Calculated properties

As measured, MnSO4 (Cmcm) has a heat capacity of 24.02 cal/(mol K) (298.15 K, calorimetry). r2SCAN+U gives MnSO4 (Cmcm) a molar heat capacity at constant volume at 50 K of 18.6 J/(mol K), a molar heat capacity at constant volume at 100 K of 46.8 J/(mol K), a molar heat capacity at constant volume at 200 K of 79.2 J/(mol K), a molar heat capacity at constant volume at 298 K of 99.0 J/(mol K), a molar heat capacity at constant volume at 600 K of 129.0 J/(mol K) and a molar heat capacity at constant volume at 1000 K of 141.0 J/(mol K). r2SCAN predicts that Cu3Sb4Tb3 (I-43d, #220) has a molar heat capacity at constant volume at 50 K of 103 J/(mol K), a molar heat capacity at constant volume at 100 K of 190 J/(mol K), a molar heat capacity at constant volume at 200 K of 232 J/(mol K), a molar heat capacity at constant volume at 298 K of 241 J/(mol K), a molar heat capacity at constant volume at 600 K of 247 J/(mol K) and a molar heat capacity at constant volume at 1000 K of 249 J/(mol K). r2SCAN gives CGeTi2 MAX phase a molar heat capacity at constant volume at 50 K of 12.0 J/(mol K), a molar heat capacity at constant volume at 100 K of 34.8 J/(mol K), a molar heat capacity at constant volume at 200 K of 64.8 J/(mol K), a molar heat capacity at constant volume at 298 K of 79.2 J/(mol K), a molar heat capacity at constant volume at 600 K of 93.6 J/(mol K) and a molar heat capacity at constant volume at 1000 K of 97.6 J/(mol K). r2SCAN gives Al2GeO5 (Cmcm, #63) a molar heat capacity at constant volume at 50 K of 8.8 J/(mol K), a molar heat capacity at constant volume at 100 K of 36.8 J/(mol K), a molar heat capacity at constant volume at 200 K of 95.2 J/(mol K), a molar heat capacity at constant volume at 298 K of 132.8 J/(mol K), a molar heat capacity at constant volume at 600 K of 176.8 J/(mol K) and a molar heat capacity at constant volume at 1000 K of 190.4 J/(mol K). r2SCAN gives Ba3MoO6 (R-3, #148) a molar heat capacity at constant volume at 50 K of 55 J/(mol K), a molar heat capacity at constant volume at 100 K of 111 J/(mol K), a molar heat capacity at constant volume at 200 K of 178 J/(mol K), a molar heat capacity at constant volume at 298 K of 209 J/(mol K), a molar heat capacity at constant volume at 600 K of 237 J/(mol K) and a molar heat capacity at constant volume at 1000 K of 245 J/(mol K). r2SCAN predicts that perovskite lanthanum lutetium oxide (LaLuO3) has a molar heat capacity at constant volume at 50 K of 24.5 J/(mol K), a molar heat capacity at constant volume at 100 K of 54.0 J/(mol K), a molar heat capacity at constant volume at 200 K of 89.0 J/(mol K), a molar heat capacity at constant volume at 298 K of 105.0 J/(mol K), a molar heat capacity at constant volume at 600 K of 119.0 J/(mol K) and a molar heat capacity at constant volume at 1000 K of 122.5 J/(mol K). r2SCAN predicts that Cl2FTb (C2/c, #15) has a molar heat capacity at constant volume at 50 K of 26.8 J/(mol K), a molar heat capacity at constant volume at 100 K of 59.6 J/(mol K), a molar heat capacity at constant volume at 200 K of 84.4 J/(mol K), a molar heat capacity at constant volume at 298 K of 92.0 J/(mol K), a molar heat capacity at constant volume at 600 K of 97.6 J/(mol K) and a molar heat capacity at constant volume at 1000 K of 98.8 J/(mol K). r2SCAN+rVV10 gives CsTmSiS4 (P212121) a molar heat capacity at constant volume at 50 K of 51.8 J/(mol K), a molar heat capacity at constant volume at 100 K of 95.9 J/(mol K), a molar heat capacity at constant volume at 200 K of 137.2 J/(mol K), a molar heat capacity at constant volume at 298 K of 154.0 J/(mol K), a molar heat capacity at constant volume at 600 K of 168.7 J/(mol K) and a molar heat capacity at constant volume at 1000 K of 172.2 J/(mol K). r2SCAN+rVV10 gives BaBi2Mn2 (I4/mmm, #139) a molar heat capacity at constant volume at 50 K of 67.5 J/(mol K), a molar heat capacity at constant volume at 100 K of 102.0 J/(mol K), a molar heat capacity at constant volume at 200 K of 118.0 J/(mol K), a molar heat capacity at constant volume at 298 K of 121.5 J/(mol K), a molar heat capacity at constant volume at 600 K of 124.0 J/(mol K) and a molar heat capacity at constant volume at 1000 K of 124.5 J/(mol K). r2SCAN+rVV10 predicts that Ga2Se2Te (I41md, #109) has a molar heat capacity at constant volume at 50 K of 47.0 J/(mol K), a molar heat capacity at constant volume at 100 K of 84.0 J/(mol K), a molar heat capacity at constant volume at 200 K of 111.0 J/(mol K), a molar heat capacity at constant volume at 298 K of 118.0 J/(mol K), a molar heat capacity at constant volume at 600 K of 123.0 J/(mol K) and a molar heat capacity at constant volume at 1000 K of 124.0 J/(mol K). r2SCAN predicts that N2O3Zr3 (Cm, #8) has a molar heat capacity at constant volume at 50 K of 17.6 J/(mol K), a molar heat capacity at constant volume at 100 K of 56.8 J/(mol K), a molar heat capacity at constant volume at 200 K of 117.6 J/(mol K), a molar heat capacity at constant volume at 298 K of 150.4 J/(mol K), a molar heat capacity at constant volume at 600 K of 184.0 J/(mol K) and a molar heat capacity at constant volume at 1000 K of 193.6 J/(mol K). r2SCAN gives B4GaNa3O9 (P21/m, #11) a molar heat capacity at constant volume at 50 K of 34 J/(mol K), a molar heat capacity at constant volume at 100 K of 102 J/(mol K), a molar heat capacity at constant volume at 200 K of 194 J/(mol K), a molar heat capacity at constant volume at 298 K of 257 J/(mol K), a molar heat capacity at constant volume at 600 K of 355 J/(mol K) and a molar heat capacity at constant volume at 1000 K of 394 J/(mol K).